Task: estimate the AM05 result for LaIr2SnSi (I4mm).
Answer: unit-cell volume (10 atoms) 192.7 Å³

Task: estimate the r2SCAN+U result for RaLaNiRuO6 (I-4).
Answer: unit-cell volume 257.8 Å³ and number of atoms in the cell 20

Task: estimate the r2SCAN+rVV10 result for C2H8I3NSn (Pna21).
Answer: unit-cell volume (Z = 4) 1015 Å³

Q: What does r2SCAN meta-GGA give for zinc-blende cadmium selenide?
A: The unit-cell volume (Z = 4) is 230.8 Å³.

Q: What does r2SCAN meta-GGA give for ZnNi(CN)4 (Cccm)?
A: The unit-cell volume (Z = 4) is 696.8 Å³.

Task: estimate the HSE06 hybrid DFT result for Mg3HfPd4 (P4/mmm).
Answer: unit-cell volume (Z = 1) 133.6 Å³

Q: What does HSE06 hybrid DFT give for SrCdGeO4 (I-4)?
A: The unit-cell volume is 218.3 Å³ and the number of atoms in the cell is 14.

Q: What does MACE-MPA-0 (machine-learned potential) give for BaLa2Co (R3m)?
A: The unit-cell volume (hexagonal axes, 12 atoms) is 443.9 Å³.

Task: estimate the PET-OMat-S (machine-learned potential) result for ZnGa2 (Fm-3m).
Answer: unit-cell volume (12 atoms) 228.9 Å³

Q: What does PBE+D3(BJ) give for wurtzite GaN (P63mc)?
A: The unit-cell volume is 47.80 Å³ and the number of atoms in the cell is 4.

Task: estimate the r2SCAN meta-GGA result for PdRhSe2S2 (Pca21).
Answer: unit-cell volume 454.1 Å³, number of atoms in the cell 24 and volume per atom 18.92 Å³

Q: What does r2SCANh give for La6Ge2RuS14 (P3)?
A: The unit-cell volume (Z = 1) is 538.9 Å³ and the volume per atom is 23.43 Å³.

Task: estimate the PET-OMAD-S (machine-learned potential) result for Sc3Ag2Ir (P-3m1).
Answer: unit-cell volume (Z = 1) 108.1 Å³

Q: What does DFT (PBEsol) give for BaMg2SbBi (P3m1)?
A: The unit-cell volume is 162.3 Å³, the number of formula units Z is 1 and the volume per atom is 32.46 Å³.

Q: What does PET-OMAD-S (machine-learned potential) give for ordered Ta0.5Nb0.5N (P-6m2)?
A: The unit-cell volume (4 atoms) is 41.76 Å³.

Q: What does PET-OMat-S (machine-learned potential) give for SnPt3Ge2 (P6/mmm) (remark: doubtful: it relaxed to a cell whose proportions differ from the given one's by over 8%)?
A: The unit-cell volume (6 atoms) is 115.3 Å³.